Simulation summary

compound & symmetry & theory & result \\
\hline
V3MnFe2 & P4/mmm & r2SCAN & volume of the unit cell 78.78 Å³; number of atoms in the cell 6; volume per atom 13.13 Å³ \\
Sr$_3$Os$_2$Tc$_2$O$_{12}$ & C2, No. 5 & r2SCAN & volume of the unit cell 476.5 Å³; number of atoms in the cell 38 \\
AgRu$_3$ & I4/mmm, No. 139 & PBEsol & volume of the unit cell (Z = 2) 112.3 Å³ \\
Ba3Al4Si2 & P-62m & r2SCAN & volume of the unit cell 262.4 Å³; number of atoms in the cell 9 \\
LiAgAl$_2$Sn$_2$Se$_8$ & Imm2, No. 44 & PBEsol & volume of the unit cell (28 atoms) 651.4 Å³ \\
Na$_2$Cu$_5$S$_5$ & P$\bar{6}$m2, No. 187 & r2SCAN & volume of the unit cell 204.0 Å³; number of atoms in the cell 12; volume per atom 17.00 Å³ \\
barium dititanate & C2/m, No. 12 & r2SCAN & volume of the unit cell (Z = 6) 610.6 Å³ \\
WC-type zirconium monosulfide & - & PBE & volume of the unit cell 35.78 Å³; number of atoms in the cell 2; volume per atom 17.89 Å³ \\
MgPt$_5$Al$_2$ & I4/mmm, No. 139 & r2SCAN & volume of the unit cell (Z = 2) 237.1 Å³ \\
Li$_4$CaSb$_2$ & R$\bar{3}$m, No. 166 & PET-OMAD-S (machine-learned potential) & volume of the unit cell (hexagonal axes) 445.0 Å³; number of formula units Z 3 \\
1T-niobium ditelluride & P$\bar{3}$m1, No. 164 & vdW-DF-C09 & volume of the unit cell (Z = 1) 79.02 Å³ \\
Cs2AlCl5 & P4/mmm & PBEsol & volume of the unit cell 258.2 Å³; number of atoms in the cell 8; volume per atom 32.27 Å³ \\